Computed values

Ti3NbIn2 (Cmmm, orthorhombic) | r2SCAN | Drude plasma frequency: 1.95 eV | root-mean-square Fermi velocity: 2.24 ×10⁵ m/s | ρλ: 30.5 ×10⁻¹⁶ Ω m² | lowest free-carrier plasma energy: 1.73 eV | ω_p,max: 2.20 eV | ρ_0λ along the best axis: 25.9 ×10⁻¹⁶ Ω m²
Sc2AgSe (Cmcm, orthorhombic) | r2SCAN | Drude plasma frequency: 3.18 eV | root-mean-square Fermi velocity: 3.94 ×10⁵ m/s | ρλ: 19.8 ×10⁻¹⁶ Ω m² | lowest free-carrier plasma energy: 1.88 eV | ω_p,max: 3.87 eV | ρ_0λ along the best axis: 13.8 ×10⁻¹⁶ Ω m²
Sc5N4 (R-3m, rhombohedral) | r2SCAN | Drude plasma frequency: 2.38 eV | root-mean-square Fermi velocity: 3.18 ×10⁵ m/s | ρλ: 31.3 ×10⁻¹⁶ Ω m² | lowest free-carrier plasma energy: 1.25 eV | ω_p,max: 2.78 eV | ρ_0λ along the best axis: 23.7 ×10⁻¹⁶ Ω m²
La2MgAl2 (Cmmm, orthorhombic) | r2SCAN | Drude plasma frequency: 3.02 eV | root-mean-square Fermi velocity: 2.95 ×10⁵ m/s | ρλ: 17.5 ×10⁻¹⁶ Ω m² | lowest free-carrier plasma energy: 2.65 eV | ω_p,max: 3.46 eV | ρ_0λ along the best axis: 13.4 ×10⁻¹⁶ Ω m²
AgSb2S4 (C2/c, monoclinic) | r2SCAN | Drude plasma frequency: 1.22 eV | root-mean-square Fermi velocity: 1.96 ×10⁵ m/s | ρλ: 73.9 ×10⁻¹⁶ Ω m² | lowest free-carrier plasma energy: 0.94 eV | ω_p,max: 1.44 eV | ρ_0λ along the best axis: 57.0 ×10⁻¹⁶ Ω m²
BaNiCuSi (P63mc, hexagonal) | r2SCAN | Drude plasma frequency: 4.63 eV | root-mean-square Fermi velocity: 5.93 ×10⁵ m/s | ρλ: 14.9 ×10⁻¹⁶ Ω m² | lowest free-carrier plasma energy: 1.51 eV | ω_p,max: 5.57 eV | ρ_0λ along the best axis: 10.5 ×10⁻¹⁶ Ω m²
Zr2MnPt (P4/mmm, tetragonal) | r2SCAN | Drude plasma frequency: 4.02 eV | root-mean-square Fermi velocity: 3.87 ×10⁵ m/s | ρλ: 12.9 ×10⁻¹⁶ Ω m² | lowest free-carrier plasma energy: 1.89 eV | ω_p,max: 4.74 eV | ρ_0λ along the best axis: 9.45 ×10⁻¹⁶ Ω m²
ZrNb2Ru3 (P4/mmm, tetragonal) | r2SCAN | Drude plasma frequency: 4.77 eV | root-mean-square Fermi velocity: 3.97 ×10⁵ m/s | ρλ: 9.67 ×10⁻¹⁶ Ω m² | lowest free-carrier plasma energy: 4.29 eV | ω_p,max: 4.99 eV | ρ_0λ along the best axis: 8.74 ×10⁻¹⁶ Ω m²
Ru2CrGe (P4/mmm, tetragonal) | r2SCAN | Drude plasma frequency: 2.20 eV | root-mean-square Fermi velocity: 2.98 ×10⁵ m/s | ρλ: 33.8 ×10⁻¹⁶ Ω m² | lowest free-carrier plasma energy: 1.67 eV | ω_p,max: 2.43 eV | ρ_0λ along the best axis: 29.5 ×10⁻¹⁶ Ω m²
Sc4GeBiSe2 (P2/m, monoclinic) | r2SCAN | Drude plasma frequency: 3.42 eV | root-mean-square Fermi velocity: 5.76 ×10⁵ m/s | ρλ: 24.6 ×10⁻¹⁶ Ω m² | lowest free-carrier plasma energy: 3.15 eV | ω_p,max: 3.61 eV | ρ_0λ along the best axis: 22.7 ×10⁻¹⁶ Ω m²
Cr3Fe4 (I4/mmm) | r2SCAN | Drude plasma frequency: 3.16 eV | root-mean-square Fermi velocity: 2.07 ×10⁵ m/s | ρλ: 12.3 ×10⁻¹⁶ Ω m² | lowest free-carrier plasma energy: 0.33 eV | ω_p,max: 3.87 eV | ρ_0λ along the best axis: 8.24 ×10⁻¹⁶ Ω m²
RbFe2Cl8 (C2/m) | r2SCAN+U+rVV10 | Drude plasma frequency: 1.63 eV | root-mean-square Fermi velocity: 5.32 ×10⁵ m/s | ρλ: 98.7 ×10⁻¹⁶ Ω m² | lowest free-carrier plasma energy: 0.04 eV | ω_p,max: 2.81 eV | ρ_0λ along the best axis: 32.9 ×10⁻¹⁶ Ω m²
Au5In2Sb2 (P-1, triclinic) | r2SCAN | Drude plasma frequency: 6.46 eV | root-mean-square Fermi velocity: 10.1 ×10⁵ m/s | ρλ: 12.6 ×10⁻¹⁶ Ω m² | lowest free-carrier plasma energy: 5.88 eV | ω_p,max: 7.02 eV | ρ_0λ along the best axis: 10.9 ×10⁻¹⁶ Ω m²
Ca6Au5P (Immm, orthorhombic) | r2SCAN | Drude plasma frequency: 3.68 eV | root-mean-square Fermi velocity: 5.43 ×10⁵ m/s | ρλ: 21.5 ×10⁻¹⁶ Ω m² | lowest free-carrier plasma energy: 2.74 eV | ω_p,max: 4.34 eV | ρ_0λ along the best axis: 16.8 ×10⁻¹⁶ Ω m²
Cs2MgU2S6 (C2/m) | r2SCAN+rVV10 | Drude plasma frequency: 0.63 eV | root-mean-square Fermi velocity: 1.57 ×10⁵ m/s | ρλ: 206 ×10⁻¹⁶ Ω m² | lowest free-carrier plasma energy: 0.05 eV | ω_p,max: 1.08 eV | ρ_0λ along the best axis: 71.4 ×10⁻¹⁶ Ω m²
Sr2RhZn5 (I4mm, tetragonal) | r2SCAN | Drude plasma frequency: 3.43 eV | root-mean-square Fermi velocity: 4.38 ×10⁵ m/s | ρλ: 19.3 ×10⁻¹⁶ Ω m² | lowest free-carrier plasma energy: 2.30 eV | ω_p,max: 3.88 eV | ρ_0λ along the best axis: 15.2 ×10⁻¹⁶ Ω m²
PdZn4 (Cmmm) | r2SCAN | Drude plasma frequency: 7.79 eV | root-mean-square Fermi velocity: 11.7 ×10⁵ m/s | ρλ: 9.99 ×10⁻¹⁶ Ω m² | lowest free-carrier plasma energy: 7.29 eV | ω_p,max: 8.68 eV | ρ_0λ along the best axis: 8.27 ×10⁻¹⁶ Ω m²
Co5Ni4Pt (P1, triclinic) | r2SCAN | Drude plasma frequency: 5.36 eV | root-mean-square Fermi velocity: 3.73 ×10⁵ m/s | ρλ: 10.1 ×10⁻¹⁶ Ω m² | lowest free-carrier plasma energy: 5.13 eV | ω_p,max: 5.55 eV | ρ_0λ along the best axis: 9.37 ×10⁻¹⁶ Ω m²
Pd15PtIn4 (P4/mmm) | r2SCAN | Drude plasma frequency: 3.72 eV | root-mean-square Fermi velocity: 3.13 ×10⁵ m/s | ρλ: 13.7 ×10⁻¹⁶ Ω m² | lowest free-carrier plasma energy: 3.01 eV | ω_p,max: 4.02 eV | ρ_0λ along the best axis: 11.7 ×10⁻¹⁶ Ω m²
CaPd4AlSn2 (R-3m, rhombohedral) | r2SCAN | Drude plasma frequency: 6.01 eV | root-mean-square Fermi velocity: 8.44 ×10⁵ m/s | ρλ: 11.8 ×10⁻¹⁶ Ω m² | lowest free-carrier plasma energy: 4.78 eV | ω_p,max: 6.54 eV | ρ_0λ along the best axis: 10.1 ×10⁻¹⁶ Ω m²
Sr2Ag7In12 (P-6, hexagonal) | r2SCAN | Drude plasma frequency: 3.86 eV | root-mean-square Fermi velocity: 6.02 ×10⁵ m/s | ρλ: 21.4 ×10⁻¹⁶ Ω m² | lowest free-carrier plasma energy: 3.32 eV | ω_p,max: 4.76 eV | ρ_0λ along the best axis: 14.9 ×10⁻¹⁶ Ω m²
Sr2PdCu6Si (R-3m, rhombohedral) | r2SCAN | Drude plasma frequency: 3.74 eV | root-mean-square Fermi velocity: 5.29 ×10⁵ m/s | ρλ: 19.8 ×10⁻¹⁶ Ω m² | lowest free-carrier plasma energy: 2.69 eV | ω_p,max: 4.17 eV | ρ_0λ along the best axis: 16.3 ×10⁻¹⁶ Ω m²
La2PdPt4Sb3 (P-4m2, tetragonal) | r2SCAN | Drude plasma frequency: 3.49 eV | root-mean-square Fermi velocity: 4.82 ×10⁵ m/s | ρλ: 20.1 ×10⁻¹⁶ Ω m² | lowest free-carrier plasma energy: 1.90 eV | ω_p,max: 4.05 eV | ρ_0λ along the best axis: 14.9 ×10⁻¹⁶ Ω m²
Ti2MnNiRh2Al2 (P-4m2, tetragonal) | r2SCAN | Drude plasma frequency: 3.23 eV | root-mean-square Fermi velocity: 3.87 ×10⁵ m/s | ρλ: 19.2 ×10⁻¹⁶ Ω m² | lowest free-carrier plasma energy: 3.07 eV | ω_p,max: 3.53 eV | ρ_0λ along the best axis: 16.0 ×10⁻¹⁶ Ω m²